When CoNi2InN (P4/mmm) is calculated with r2SCAN + SOC, the spin magnetisation is 0.27 T.

We ran r2SCAN + SOC on FeNiPt (C2) and found that its spin magnetisation is 1.26 T.

When Zr$_{6}$MnFe$_{5}$ (Immm) is calculated with r2SCAN + SOC, the spin magnetisation is 0.40 T.

We ran r2SCAN + SOC on Ca$_{3}$V$_{2}$O$_{3}$S$_{4}$ (P6$_{3}$) and found that its spin magnetisation is 0.11 T.

We ran r2SCAN + SOC on Ni3Rh7 (C2/m) and found that its spin magnetisation is 0.59 T.

We ran r2SCAN + SOC on TiMnCo2Ir2Ga2 (P-4m2) and found that its spin magnetisation is 0.57 T.

We ran r2SCAN + SOC on YMn3(BO3)4 (R3) and found that its spin magnetisation is 0.71 T.

We ran r2SCAN + SOC on HfCo$_{6}$P$_{4}$ (P$\bar{6}$m2) and found that its spin magnetisation is 0.36 T.

When HfCoRh$_{2}$ (P4/mmm) is calculated with r2SCAN + SOC, the spin magnetisation is 0.48 T.

When La4FeZn3 (P4/mmm) is calculated with r2SCAN + SOC, the spin magnetisation is 0.13 T.

When Sc6Fe2Bi (Immm) is calculated with r2SCAN + SOC, the spin magnetisation is 0.08 T.

We ran r2SCAN + SOC on Fe$_{2}$Ni$_{5}$Si (Pbam) and found that its spin magnetisation is 1.21 T.